Simulation summary

P₂TeSe₆ in R3 was studied in HSE06 + spin-orbit coupling, where its intrinsic carrier conc. (T = 900 K) equals 2.6e+16 cm^-3.
Within r²SCAN + spin-orbit coupling, K₂TiS₃ in C2/c is found to have an intrinsic carrier conc. (T = 900 K) of 5e+16 cm^-3.
Within r²SCAN + spin-orbit coupling, CuH in P63mc (remark: The undoped crystal's own electrons and holes change the coefficient by 10 μV/K or more up to 10¹⁸ per cm³ at 600 K and up to 10¹⁹ at 900 K, and the second set's often at heavier doping and lower temperature too. Those values hang on the gap, and on giving electrons and holes the same relaxation time. r2SCAN usually makes a gap too narrow. HSE06 gives these bands a gap of 1.46 eV) is found to have an intrinsic carrier conc. (T = 600 K) of 1e+17 cm^-3 and an intrinsic carrier conc. (T = 900 K) of 1.9e+18 cm^-3.
Within r²SCAN + spin-orbit coupling, SrRh₂(P₂O₇)₂ in P1̄ is found to have an intrinsic carrier conc. (T = 900 K) of 8.9e+15 cm^-3.
YbCuBi in P6₃mc was studied in HSE06 + spin-orbit coupling, where its intrinsic carrier conc. (T = 300 K) equals 1.8e+20 cm^-3, its intrinsic carrier conc. (T = 600 K) equals 1.9e+20 cm^-3 and its intrinsic carrier conc. (T = 900 K) equals 2e+20 cm^-3.
Within HSE06 + spin-orbit coupling, Au3NbTe4 in P-43m is found to have an intrinsic carrier conc. (T = 900 K) of 3.1e+16 cm^-3.
Within HSE06 + spin-orbit coupling, PbS₂ in Pa3̄ is found to have an intrinsic carrier conc. (T = 600 K) of 2.9e+15 cm^-3 and an intrinsic carrier conc. (T = 900 K) of 2e+17 cm^-3.
ThTe₃ in P2₁/m was studied in r²SCAN + spin-orbit coupling (remark: The undoped crystal's own electrons and holes change the coefficient by 10 μV/K or more up to 10¹⁹ per cm³ at 600 K and up to 10²⁰ at 900 K, and the second set's often at heavier doping and lower temperature too. Those values, of which some even have their sign reversed, hang on the gap, and on giving electrons and holes the same relaxation time. r2SCAN usually makes a gap too narrow), where its intrinsic carrier conc. (T = 300 K) equals 1.9e+15 cm^-3, its intrinsic carrier conc. (T = 600 K) equals 9.9e+17 cm^-3 and its intrinsic carrier conc. (T = 900 K) equals 1.1e+19 cm^-3.
Cu2ZnSnSeS3 in P1 was studied in r²SCAN + spin-orbit coupling (remark: The undoped crystal's own electrons and holes change the coefficient by 10 μV/K or more up to 10¹⁹ per cm³ at 600 K and up to 10¹⁹ at 900 K, and the second set's often at heavier doping and lower temperature too. Those values, of which some even have their sign reversed, hang on the gap, and on giving electrons and holes the same relaxation time. r2SCAN usually makes a gap too narrow. HSE06 gives these bands a gap of 1.16 eV), where its intrinsic carrier conc. (T = 300 K) equals 3.5e+15 cm^-3, its intrinsic carrier conc. (T = 600 K) equals 5.2e+17 cm^-3 and its intrinsic carrier conc. (T = 900 K) equals 4.2e+18 cm^-3.
Within r²SCAN + spin-orbit coupling, GeS₂ in P4₂/nmc is found to have an intrinsic carrier conc. (T = 900 K) of 9.2e+15 cm^-3.
Within r²SCAN + spin-orbit coupling, Sr₂CaTe₃ in P3̄m1 is found to have an intrinsic carrier conc. (T = 900 K) of 1.2e+15 cm^-3.
Within r²SCAN + spin-orbit coupling, KPrTe₂ in R3̄m is found to have an intrinsic carrier conc. (T = 600 K) of 2.9e+14 cm^-3 and an intrinsic carrier conc. (T = 900 K) of 3.7e+16 cm^-3.
Within r²SCAN + spin-orbit coupling, K₂Pb₂O₃ in I2₁3 is found to have an intrinsic carrier conc. (T = 900 K) of 5.4e+15 cm^-3.
Within HSE06 + spin-orbit coupling, wurtzite BAs is found to have an intrinsic carrier conc. (T = 900 K) of 1.4e+15 cm^-3.
SnNb₃S₆ in P6₃22 was studied in r²SCAN + spin-orbit coupling (remark: The undoped crystal's own electrons and holes change the coefficient by 10 μV/K or more up to 10²¹ per cm³ at 300 K, up to 10²¹ at 600 K and up to 10²¹ at 900 K, and the second set's often at heavier doping and lower temperature too. Those values hang on the overlap, and on giving electrons and holes the same relaxation time. r2SCAN can close a real gap. HSE06 gives these bands no gap), where its intrinsic carrier conc. (T = 300 K) equals 3e+21 cm^-3, its intrinsic carrier conc. (T = 600 K) equals 3e+21 cm^-3 and its intrinsic carrier conc. (T = 900 K) equals 3e+21 cm^-3.
Within HSE06, PrP₅ in P2₁/m is found to have an intrinsic carrier conc. (T = 300 K) of 5e+14 cm^-3, an intrinsic carrier conc. (T = 600 K) of 2.5e+17 cm^-3 and an intrinsic carrier conc. (T = 900 K) of 2.8e+18 cm^-3.
Within HSE06, half-Heusler HoPdBi is found to have an intrinsic carrier conc. (T = 300 K) of 1e+17 cm^-3, an intrinsic carrier conc. (T = 600 K) of 4e+18 cm^-3 and an intrinsic carrier conc. (T = 900 K) of 1.8e+19 cm^-3.
BaRh2Ge2 in I4/mmm was studied in r²SCAN + spin-orbit coupling (remark: The undoped crystal's own electrons and holes change the coefficient by 10 μV/K or more up to 10²¹ per cm³ at 300 K, up to 10²¹ at 600 K and up to 10²¹ at 900 K, and the second set's often at heavier doping and lower temperature too. Those values, of which some even have their sign reversed, hang on the overlap, and on giving electrons and holes the same relaxation time. HSE06 gives these bands no gap), where its intrinsic carrier conc. (T = 300 K) equals 2e+21 cm^-3, its intrinsic carrier conc. (T = 600 K) equals 2.1e+21 cm^-3 and its intrinsic carrier conc. (T = 900 K) equals 2.1e+21 cm^-3.
Within r²SCAN + spin-orbit coupling, SrAg₂SiSe₂S₂ in C2 (remark: The undoped crystal's own electrons and holes change the coefficient by 10 μV/K or more up to 10¹⁸ per cm³ at 900 K, and the second set's often at heavier doping and lower temperature too. Those values hang on the gap, and on giving electrons and holes the same relaxation time. r2SCAN usually makes a gap too narrow. HSE06 gives these bands a gap of 1.35 eV) is found to have an intrinsic carrier conc. (T = 600 K) of 3.6e+15 cm^-3 and an intrinsic carrier conc. (T = 900 K) of 1.1e+17 cm^-3.
Within HSE06 + spin-orbit coupling, YMoB4 in Pbam is found to have an intrinsic carrier conc. (T = 300 K) of 1.4e+15 cm^-3, an intrinsic carrier conc. (T = 600 K) of 9e+17 cm^-3 and an intrinsic carrier conc. (T = 900 K) of 1.1e+19 cm^-3.
La₂CuAlS₅ in Cmc2₁ was studied in r²SCAN + spin-orbit coupling, where its intrinsic carrier conc. (T = 900 K) equals 3.1e+16 cm^-3.